Q: What does r²SCAN+rVV10 give for BaLi2GeSe3S (space group No. 8)?
A: The electric field gradient (EFG) Vzz at lithium nuclei is 0.166 ×10²¹ V/m², the asymmetry parameter of the electric field gradient at Li is 0.13, the magnitude of the Li quadrupole coupling constant is 0.161 MHz, the highest pure quadrupole resonance frequency of lithium is 0.081 MHz, the electric field gradient (EFG) Vzz at barium nuclei is -2.32 ×10²¹ V/m² and the asymmetry parameter of the electric field gradient at Ba is 0.34.

Q: What does r2SCAN give for tetragonal NiMo2B2?
A: The electric field gradient (EFG) Vzz at molybdenum nuclei is -4.25 ×10²¹ V/m², the asymmetry parameter of the electric field gradient at Mo is 0.16, the magnitude of the Mo quadrupole coupling constant is 2.26 MHz, the highest pure quadrupole resonance frequency of molybdenum is 0.675 MHz, the electric field gradient (EFG) Vzz at nickel nuclei is -2.06 ×10²¹ V/m² and the asymmetry parameter of the electric field gradient at Ni is 0.00.

Q: What does r2SCAN give for CuNi2Co3S8 (space group R3m)?
A: The electric field gradient (EFG) Vzz at copper nuclei is -0.09 ×10²¹ V/m², the asymmetry parameter of the electric field gradient at Cu is 0.00, the magnitude of the Cu quadrupole coupling constant is 0.492 MHz, the highest pure quadrupole resonance frequency of copper is 0.246 MHz, the electric field gradient (EFG) Vzz at cobalt nuclei is -2.84 ×10²¹ V/m² and the asymmetry parameter of the electric field gradient at Co is 0.17.

Q: What does r2SCAN give for CaLaPd4Al2 (space group P-6m2)?
A: The electric field gradient (EFG) Vzz at calcium nuclei is -2.37 ×10²¹ V/m², the asymmetry parameter of the electric field gradient at Ca is 0.00, the magnitude of the Ca quadrupole coupling constant is 2.34 MHz, the highest pure quadrupole resonance frequency of calcium is 0.501 MHz, the electric field gradient (EFG) Vzz at lanthanum nuclei is -12.7 ×10²¹ V/m² and the asymmetry parameter of the electric field gradient at La is 0.00.

Q: What does r2SCAN give for In5RuY3 (space group No. 189)?
A: The electric field gradient (EFG) Vzz at yttrium nuclei is 2.57 ×10²¹ V/m², the asymmetry parameter of the electric field gradient at Y is 0.63, the electric field gradient (EFG) Vzz at ruthenium nuclei is -2.53 ×10²¹ V/m², the asymmetry parameter of the electric field gradient at Ru is 0.00, the magnitude of the Ru quadrupole coupling constant is 28.1 MHz and the highest pure quadrupole resonance frequency of ruthenium is 8.43 MHz.

Task: estimate the r2SCAN result for RuNbP (space group No. 62).
Answer: electric field gradient (EFG) Vzz at niobium nuclei -5.90 ×10²¹ V/m², asymmetry parameter of the electric field gradient at Nb 0.20, magnitude of the Nb quadrupole coupling constant 45.7 MHz, highest pure quadrupole resonance frequency of niobium 7.59 MHz, electric field gradient (EFG) Vzz at ruthenium nuclei -1.84 ×10²¹ V/m² and asymmetry parameter of the electric field gradient at Ru 0.40

Task: estimate the r²SCAN+rVV10 result for CrCuSrTe3 (space group No. 11).
Answer: electric field gradient (EFG) Vzz at strontium nuclei 2.24 ×10²¹ V/m², asymmetry parameter of the electric field gradient at Sr 0.00, magnitude of the Sr quadrupole coupling constant 16.5 MHz, highest pure quadrupole resonance frequency of strontium 2.75 MHz, electric field gradient (EFG) Vzz at copper nuclei 1.60 ×10²¹ V/m² and asymmetry parameter of the electric field gradient at Cu 0.71

Q: What does r2SCAN give for Ru2Cr3V4 (space group No. 164)?
A: The electric field gradient (EFG) Vzz at ruthenium nuclei is -0.03 ×10²¹ V/m².

Task: estimate the r2SCAN result for CaMgIn (space group P-62m).
Answer: electric field gradient (EFG) Vzz at calcium nuclei 0.81 ×10²¹ V/m², asymmetry parameter of the electric field gradient at Ca 0.71, magnitude of the Ca quadrupole coupling constant 0.800 MHz, highest pure quadrupole resonance frequency of calcium 0.162 MHz, electric field gradient (EFG) Vzz at magnesium nuclei 0.79 ×10²¹ V/m² and asymmetry parameter of the electric field gradient at Mg 0.26

Q: What does r2SCAN give for monoclinic W2ErKO8?
A: The electric field gradient (EFG) Vzz at potassium nuclei is 0.77 ×10²¹ V/m², the asymmetry parameter of the electric field gradient at K is 0.09, the magnitude of the K quadrupole coupling constant is 1.12 MHz, the highest pure quadrupole resonance frequency of potassium is 0.561 MHz, the electric field gradient (EFG) Vzz at tungsten nuclei is 29.8 ×10²¹ V/m² and the asymmetry parameter of the electric field gradient at W is 0.82.

Task: estimate the r²SCAN+U result for CuPbLi2F8 (space group No. 65).
Answer: electric field gradient (EFG) Vzz at copper nuclei 22.7 ×10²¹ V/m², asymmetry parameter of the electric field gradient at Cu 0.20, magnitude of the Cu quadrupole coupling constant 121 MHz and highest pure quadrupole resonance frequency of copper 60.7 MHz

Task: estimate the r²SCAN+rVV10 result for C10H9BrN4OS (space group No. 2).
Answer: electric field gradient (EFG) Vzz at oxygen nuclei 14.0 ×10²¹ V/m², asymmetry parameter of the electric field gradient at O 0.49, magnitude of the O quadrupole coupling constant 8.65 MHz, highest pure quadrupole resonance frequency of oxygen 2.49 MHz, electric field gradient (EFG) Vzz at sulfur nuclei 22.3 ×10²¹ V/m² and asymmetry parameter of the electric field gradient at S 0.34

Task: estimate the r2SCAN result for CoIr (space group R-3m).
Answer: electric field gradient (EFG) Vzz at cobalt nuclei -1.09 ×10²¹ V/m², asymmetry parameter of the electric field gradient at Co 0.00, magnitude of the Co quadrupole coupling constant 11.0 MHz and highest pure quadrupole resonance frequency of cobalt 2.36 MHz

Task: estimate the r2SCAN result for ScZr12In3 (space group P4/mmm).
Answer: electric field gradient (EFG) Vzz at scandium nuclei -1.19 ×10²¹ V/m², asymmetry parameter of the electric field gradient at Sc 0.00, magnitude of the Sc quadrupole coupling constant 6.34 MHz and highest pure quadrupole resonance frequency of scandium 1.36 MHz

Q: What does r2SCAN give for AgMnY2C (space group No. 123)?
A: The electric field gradient (EFG) Vzz at silver nuclei is 2.08 ×10²¹ V/m², the asymmetry parameter of the electric field gradient at Ag is 0.00, the electric field gradient (EFG) Vzz at carbon nuclei is -1.02 ×10²¹ V/m² and the asymmetry parameter of the electric field gradient at C is 0.00.

Task: estimate the r2SCAN result for AgNaAs2O6 (space group No. 15).
Answer: electric field gradient (EFG) Vzz at arsenic nuclei -18.6 ×10²¹ V/m², asymmetry parameter of the electric field gradient at As 0.41, magnitude of the As quadrupole coupling constant 140 MHz and highest pure quadrupole resonance frequency of arsenic 71.8 MHz

Task: estimate the r2SCAN result for BaCa3Al8 (space group P3m1).
Answer: electric field gradient (EFG) Vzz at barium nuclei 0.78 ×10²¹ V/m², asymmetry parameter of the electric field gradient at Ba 0.00, magnitude of the Ba quadrupole coupling constant 4.47 MHz and highest pure quadrupole resonance frequency of barium 2.24 MHz

Task: estimate the r²SCAN+U result for CrTaO4 (space group P21/c).
Answer: electric field gradient (EFG) Vzz at chromium nuclei -0.84 ×10²¹ V/m², asymmetry parameter of the electric field gradient at Cr 0.87, magnitude of the Cr quadrupole coupling constant 3.05 MHz, highest pure quadrupole resonance frequency of chromium 1.71 MHz, electric field gradient (EFG) Vzz at tantalum nuclei -23.9 ×10²¹ V/m² and asymmetry parameter of the electric field gradient at Ta 0.05

Task: estimate the r2SCAN result for Zr2S3 (space group R-3).
Answer: electric field gradient (EFG) Vzz at sulfur nuclei -1.57 ×10²¹ V/m², asymmetry parameter of the electric field gradient at S 0.41, magnitude of the S quadrupole coupling constant 2.63 MHz and highest pure quadrupole resonance frequency of sulfur 1.35 MHz

Q: What does r2SCAN give for Sn2Pd8Sb (space group No. 12)?
A: The electric field gradient (EFG) Vzz at tin nuclei is 8.45 ×10²¹ V/m², the asymmetry parameter of the electric field gradient at Sn is 0.73, the electric field gradient (EFG) Vzz at antimony nuclei is -9.48 ×10²¹ V/m², the asymmetry parameter of the electric field gradient at Sb is 0.29, the magnitude of the Sb quadrupole coupling constant is 124 MHz and the highest pure quadrupole resonance frequency of antimony is 36.7 MHz.

Q: What does r2SCAN give for BiZnPd14 (space group No. 123)?
A: The electric field gradient (EFG) Vzz at zinc nuclei is -1.01 ×10²¹ V/m², the asymmetry parameter of the electric field gradient at Zn is 0.00, the magnitude of the Zn quadrupole coupling constant is 2.99 MHz, the highest pure quadrupole resonance frequency of zinc is 0.897 MHz, the electric field gradient (EFG) Vzz at bismuth nuclei is -6.60 ×10²¹ V/m² and the asymmetry parameter of the electric field gradient at Bi is 0.00.

Q: What does r2SCAN give for LuFr3F6 (space group No. 87)?
A: The electric field gradient (EFG) Vzz at lutetium nuclei is 1.76 ×10²¹ V/m², the asymmetry parameter of the electric field gradient at Lu is 0.00, the magnitude of the Lu quadrupole coupling constant is 148 MHz and the highest pure quadrupole resonance frequency of lutetium is 31.8 MHz.

Task: estimate the r²SCAN+rVV10 result for YIn4Cl7 (space group C2/m).
Answer: electric field gradient (EFG) Vzz at yttrium nuclei 5.06 ×10²¹ V/m² and asymmetry parameter of the electric field gradient at Y 0.79

Q: What does r2SCAN give for Be2PuNaH8 (space group No. 147)?
A: The electric field gradient (EFG) Vzz at sodium nuclei is -1.58 ×10²¹ V/m², the asymmetry parameter of the electric field gradient at Na is 0.00, the magnitude of the Na quadrupole coupling constant is 3.96 MHz, the highest pure quadrupole resonance frequency of sodium is 1.98 MHz, the electric field gradient (EFG) Vzz at beryllium nuclei is 0.33 ×10²¹ V/m² and the asymmetry parameter of the electric field gradient at Be is 0.00.

Task: estimate the r2SCAN result for SnGaRh4Mg2 (space group No. 123).
Answer: electric field gradient (EFG) Vzz at tin nuclei 0.75 ×10²¹ V/m² and asymmetry parameter of the electric field gradient at Sn 0.00

Task: estimate the r²SCAN+rVV10 result for OsNaH2Br8 (space group No. 12).
Answer: electric field gradient (EFG) Vzz at sodium nuclei -0.31 ×10²¹ V/m², magnitude of the Na quadrupole coupling constant 0.782 MHz, highest pure quadrupole resonance frequency of sodium 0.391 MHz, electric field gradient (EFG) Vzz at hydrogen nuclei 1.60 ×10²¹ V/m² and asymmetry parameter of the electric field gradient at H 0.04

Q: What does r²SCAN+rVV10 give for La5PTe5 (space group No. 12)?
A: The electric field gradient (EFG) Vzz at phosphorus nuclei is 1.99 ×10²¹ V/m² and the asymmetry parameter of the electric field gradient at P is 0.07.

Q: What does r2SCAN give for Ir3NaB2 (space group No. 191)?
A: The electric field gradient (EFG) Vzz at sodium nuclei is 1.25 ×10²¹ V/m², the asymmetry parameter of the electric field gradient at Na is 0.00, the magnitude of the Na quadrupole coupling constant is 3.14 MHz, the highest pure quadrupole resonance frequency of sodium is 1.57 MHz and the asymmetry parameter of the electric field gradient at B is 0.00.

Task: estimate the r2SCAN result for SrCaAg2 (space group P4/mmm).
Answer: electric field gradient (EFG) Vzz at strontium nuclei 1.78 ×10²¹ V/m², asymmetry parameter of the electric field gradient at Sr 0.00, magnitude of the Sr quadrupole coupling constant 13.1 MHz, highest pure quadrupole resonance frequency of strontium 2.18 MHz, electric field gradient (EFG) Vzz at calcium nuclei -0.51 ×10²¹ V/m² and asymmetry parameter of the electric field gradient at Ca 0.00

Q: What does r2SCAN give for YV2Si2 (space group I4/mmm)?
A: The electric field gradient (EFG) Vzz at silicon nuclei is 1.86 ×10²¹ V/m² and the asymmetry parameter of the electric field gradient at Si is 0.00.

Q: What does r²SCAN+rVV10 give for FrYTe2 (space group R-3m)?
A: The electric field gradient (EFG) Vzz at francium nuclei is -28.5 ×10²¹ V/m², the asymmetry parameter of the electric field gradient at Fr is 0.00, the electric field gradient (EFG) Vzz at yttrium nuclei is 0.41 ×10²¹ V/m², the asymmetry parameter of the electric field gradient at Y is 0.00, the electric field gradient (EFG) Vzz at tellurium nuclei is -0.50 ×10²¹ V/m² and the asymmetry parameter of the electric field gradient at Te is 0.00.

Q: What does r²SCAN+U give for NpFr4O5 (space group No. 79)?
A: The electric field gradient (EFG) Vzz at francium nuclei is 27.5 ×10²¹ V/m² and the asymmetry parameter of the electric field gradient at Fr is 0.95.